DFT results

Mg2MnPd3Te3 [Imm2], double counting: fixed, bands: r2scan, kelvin: 600 by r²SCAN+DMFT at 600 K with a fixed double counting -> resistivity's change with a tenth of the assumed scattering rate 76 %